Task: estimate the PBEsol, harmonic result for TaSn2 (Fddd, no. 70).
Answer: edge ratio ν_high/ν_low of the lowest-frequency vibrational band gap calculated with PBEsol (1 if no gap opens) 1, zero-point vibrational energy calculated with PBEsol 22.4 meV per atom and vibrational contribution to the entropy at T = 298 K from DFT-PBEsol 122.1 J/(mol K)

Task: estimate the PBEsol, harmonic result for Ir3Ge7 (Im-3m) (element: Ge).
Answer: edge ratio ν_high/ν_low of the lowest-frequency vibrational band gap calculated with PBEsol (1 if no gap opens) 1, zero-point vibrational energy calculated with PBEsol 31.3 meV per atom, vibrational contribution to the entropy at T = 298 K from DFT-PBEsol 325 J/(mol K), average Ge vibrational frequency (PBEsol) 180 cm^-1, mean force constant of Ge (PBEsol) 152 N/m and single-axis r.m.s. vibration amplitude of germanium at 0 K calculated with the PBEsol functional 0.0385 Å

Task: estimate the PBEsol, harmonic result for Mn2Fe3Al4 (P-3m1, no. 164) (remark: relaxed again to a volume 9% smaller than its try's).
Answer: edge ratio ν_high/ν_low of the lowest-frequency vibrational band gap calculated with PBEsol (1 if no gap opens) 1.03, zero-point vibrational energy calculated with PBEsol 46.6 meV per atom and vibrational contribution to the entropy at T = 298 K from DFT-PBEsol 216.9 J/(mol K)

Task: estimate the PBEsol, harmonic result for CuAu-ordered Ga2SbAs (element: Sb).
Answer: edge ratio ν_high/ν_low of the lowest-frequency vibrational band gap calculated with PBEsol (1 if no gap opens) 1, zero-point vibrational energy calculated with PBEsol 29.2 meV per atom, vibrational contribution to the entropy at T = 298 K from DFT-PBEsol 145.2 J/(mol K), average Sb vibrational frequency (PBEsol) 131 cm^-1, mean force constant of Sb (PBEsol) 160 N/m and single-axis r.m.s. vibration amplitude of antimony at 0 K calculated with the PBEsol functional 0.0387 Å

Q: What does PBEsol, harmonic give for La2SbTe (R-3m, no. 166)?
A: The edge ratio ν_high/ν_low of the lowest-frequency vibrational band gap calculated with PBEsol (1 if no gap opens) is 1, the zero-point vibrational energy calculated with PBEsol is 19.5 meV per atom and the vibrational contribution to the entropy at T = 298 K from DFT-PBEsol is 174.8 J/(mol K).

Q: What does PBEsol, harmonic give for Pt3AuB (P-62m) (element: Pt)?
A: The edge ratio ν_high/ν_low of the lowest-frequency vibrational band gap calculated with PBEsol (1 if no gap opens) is 2, the zero-point vibrational energy calculated with PBEsol is 34.3 meV per atom, the vibrational contribution to the entropy at T = 298 K from DFT-PBEsol is 187.0 J/(mol K), the average Pt vibrational frequency (PBEsol) is 115 cm^-1, the mean force constant of Pt (PBEsol) is 190 N/m and the single-axis r.m.s. vibration amplitude of platinum at 0 K calculated with the PBEsol functional is 0.03084 Å.

Task: estimate the PBEsol, harmonic result for HfNiSi (Pnma, no. 62).
Answer: edge ratio ν_high/ν_low of the lowest-frequency vibrational band gap calculated with PBEsol (1 if no gap opens) 1.48, zero-point vibrational energy calculated with PBEsol 42.0 meV per atom and vibrational contribution to the entropy at T = 298 K from DFT-PBEsol 82.2 J/(mol K)

Q: What does PBEsol, harmonic give for VBO4 (P3121) (element: V)?
A: The edge ratio ν_high/ν_low of the lowest-frequency vibrational band gap calculated with PBEsol (1 if no gap opens) is 1.39, the zero-point vibrational energy calculated with PBEsol is 97.1 meV per atom, the vibrational contribution to the entropy at T = 298 K from DFT-PBEsol is 91.2 J/(mol K), the average V vibrational frequency (PBEsol) is 427 cm^-1, the mean force constant of V (PBEsol) is 811 N/m and the single-axis r.m.s. vibration amplitude of vanadium at 0 K calculated with the PBEsol functional is 0.0393 Å.

Task: estimate the PBEsol, harmonic result for OsSb2 (Pnnm, no. 58) (element: Sb).
Answer: edge ratio ν_high/ν_low of the lowest-frequency vibrational band gap calculated with PBEsol (1 if no gap opens) 1, zero-point vibrational energy calculated with PBEsol 28.7 meV per atom, vibrational contribution to the entropy at T = 298 K from DFT-PBEsol 103.5 J/(mol K), average Sb vibrational frequency (PBEsol) 159 cm^-1, mean force constant of Sb (PBEsol) 200 N/m and single-axis r.m.s. vibration amplitude of antimony at 0 K calculated with the PBEsol functional 0.0318 Å

Q: What does PBEsol, harmonic give for Pr2MgNiO6 (R-3, no. 148) (element: Ni)?
A: The edge ratio ν_high/ν_low of the lowest-frequency vibrational band gap calculated with PBEsol (1 if no gap opens) is 1.04, the zero-point vibrational energy calculated with PBEsol is 64.9 meV per atom, the vibrational contribution to the entropy at T = 298 K from DFT-PBEsol is 197 J/(mol K), the average Ni vibrational frequency (PBEsol) is 375 cm^-1, the mean force constant of Ni (PBEsol) is 584 N/m and the single-axis r.m.s. vibration amplitude of nickel at 0 K calculated with the PBEsol functional is 0.0316 Å.

Q: What does PBEsol, harmonic give for NaAu2Ga (Pnma, no. 62) (element: Na)?
A: The edge ratio ν_high/ν_low of the lowest-frequency vibrational band gap calculated with PBEsol (1 if no gap opens) is 1, the zero-point vibrational energy calculated with PBEsol is 21.5 meV per atom, the vibrational contribution to the entropy at T = 298 K from DFT-PBEsol is 178.4 J/(mol K), the average Na vibrational frequency (PBEsol) is 159 cm^-1 and the mean force constant of Na (PBEsol) is 36 N/m.

Task: estimate the PBEsol, harmonic result for TiSn3O8 (Immm, no. 71) (element: Ti).
Answer: edge ratio ν_high/ν_low of the lowest-frequency vibrational band gap calculated with PBEsol (1 if no gap opens) 1, zero-point vibrational energy calculated with PBEsol 68.5 meV per atom, vibrational contribution to the entropy at T = 298 K from DFT-PBEsol 218 J/(mol K), average Ti vibrational frequency (PBEsol) 280 cm^-1, mean force constant of Ti (PBEsol) 265 N/m and single-axis r.m.s. vibration amplitude of titanium at 0 K calculated with the PBEsol functional 0.04 Å